Simulation summary

L12 ScPt₃ [Pm3̄m] by DFT-PBEsol → λe-ph 0.291, average distance an electron travels between collisions at 300 K 9.223 nm